Calculated properties

Cu<sub>5</sub>Sn<sub>4</sub> with cobalt occupying 3 out of 15 copper sites and bismuth occupying 5 out of 12 tin sites by r2SCAN (remark: it fails the test of stability) => reaction volume change ΔV/V<sub>0</sub> (elements → compound) -10.4 %, formation enthalpy ΔH<sub>f</sub> 0.0687 eV/atom, E<sub>hull</sub> (compound itself excluded from the hull) 0.095 eV/atom
PdSn with nickel occupying 5 out of 12 palladium sites and bismuth occupying 6 out of 12 tin sites by r2SCAN (remark: it fails the test of stability) => reaction volume change ΔV/V<sub>0</sub> (elements → compound) -11.7 %, formation enthalpy ΔH<sub>f</sub> -0.285 eV/atom, E<sub>hull</sub> (compound itself excluded from the hull) 0.046 eV/atom
AuSn with Fe on 1 of 10 Au sites by r2SCAN => reaction volume change ΔV/V<sub>0</sub> (elements → compound) 1.35 %, formation enthalpy ΔH<sub>f</sub> -0.1543 eV/atom, E<sub>hull</sub> (compound itself excluded from the hull) 0.0256 eV/atom
Zn-alloyed Cu<sub>6</sub>Sn<sub>5</sub> (Zn site fraction 4/10 on the Sn sublattice) by r2SCAN => reaction volume change ΔV/V<sub>0</sub> (elements → compound) -1.12 %, formation enthalpy ΔH<sub>f</sub> -0.0137 eV/atom, E<sub>hull</sub> (compound itself excluded from the hull) 0.054 eV/atom
Au<sub>3</sub>Zn with nickel occupying 10 out of 24 gold sites and indium occupying 3 out of 8 zinc sites by r2SCAN => reaction volume change ΔV/V<sub>0</sub> (elements → compound) -4.66 %, formation enthalpy ΔH<sub>f</sub> -0.1004 eV/atom, E<sub>hull</sub> (compound itself excluded from the hull) 0.0388 eV/atom
Pb-alloyed AuSn (Pb site fraction 1/10 on the Sn sublattice) by r2SCAN => reaction volume change ΔV/V<sub>0</sub> (elements → compound) 2.25 %, formation enthalpy ΔH<sub>f</sub> -0.183 eV/atom, E<sub>hull</sub> (compound itself excluded from the hull) -0.0025 eV/atom
solid CuAl<sub>2</sub> by r2SCAN => reaction volume change ΔV/V<sub>0</sub> (elements → compound) -0.16 %, formation enthalpy ΔH<sub>f</sub> -46.23 kJ/mol, E<sub>hull</sub> (compound itself excluded from the hull) 0.33 kJ/mol
Zn-alloyed Ni<sub>13</sub>In<sub>9</sub> (Zn site fraction 1/13 on the Ni sublattice) by r2SCAN => reaction volume change ΔV/V<sub>0</sub> (elements → compound) -14.2 %, formation enthalpy ΔH<sub>f</sub> -0.132 eV/atom, E<sub>hull</sub> (compound itself excluded from the hull) 0.074 eV/atom
solid PdSn<sub>2</sub> by r2SCAN => reaction volume change ΔV/V<sub>0</sub> (elements → compound) -6.52 %, formation enthalpy ΔH<sub>f</sub> -121.5 kJ/mol, E<sub>hull</sub> (compound itself excluded from the hull) -7.2 kJ/mol
Cu<sub>2</sub>Al<sub>3</sub> with gold occupying 1 out of 8 copper sites and indium occupying 6 out of 12 aluminum sites by r2SCAN (remark: it fails the test of stability) => reaction volume change ΔV/V<sub>0</sub> (elements → compound) -1.70 %, formation enthalpy ΔH<sub>f</sub> -0.0828 eV/atom, E<sub>hull</sub> (compound itself excluded from the hull) 0.1177 eV/atom
NiSn with cobalt occupying 1 out of 10 nickel sites and aluminum occupying 5 out of 10 tin sites by r2SCAN (remark: it fails the test of stability) => reaction volume change ΔV/V<sub>0</sub> (elements → compound) -6.75 %, formation enthalpy ΔH<sub>f</sub> -0.231 eV/atom, E<sub>hull</sub> (compound itself excluded from the hull) 0.23 eV/atom
Ni<sub>3</sub>Al<sub>4</sub> with iron occupying 10 out of 24 nickel sites and bismuth occupying 3 out of 32 aluminum sites by r2SCAN (remark: it fails the test of stability) => reaction volume change ΔV/V<sub>0</sub> (elements → compound) -7.68 %, formation enthalpy ΔH<sub>f</sub> -0.3236 eV/atom, E<sub>hull</sub> (compound itself excluded from the hull) 0.1288 eV/atom
solid PtAl<sub>2</sub> by r2SCAN => reaction volume change ΔV/V<sub>0</sub> (elements → compound) 9.19 %, formation enthalpy ΔH<sub>f</sub> -279.6 kJ/mol, E<sub>hull</sub> (compound itself excluded from the hull) -8.7 kJ/mol, Young's modulus of elasticity 120 GPa, B 142 GPa, modulus of rigidity (G) 44 GPa
Ag-alloyed CuSn (Ag site fraction 2/10 on the Cu sublattice) by r2SCAN => reaction volume change ΔV/V<sub>0</sub> (elements → compound) -2.92 %, formation enthalpy ΔH<sub>f</sub> -0.0223 eV/atom, E<sub>hull</sub> (compound itself excluded from the hull) 0.021 eV/atom
Ni<sub>3</sub>Sn<sub>2</sub> with gold occupying 6 out of 12 nickel sites and zinc occupying 3 out of 8 tin sites by r2SCAN (remark: it fails the test of stability) => reaction volume change ΔV/V<sub>0</sub> (elements → compound) -4.59 %, formation enthalpy ΔH<sub>f</sub> -0.173 eV/atom, E<sub>hull</sub> (compound itself excluded from the hull) 0.054 eV/atom
solid Pd<sub>3</sub>Sn by r2SCAN => reaction volume change ΔV/V<sub>0</sub> (elements → compound) -11.4 %, formation enthalpy ΔH<sub>f</sub> -208.8 kJ/mol, E<sub>hull</sub> (compound itself excluded from the hull) -40 kJ/mol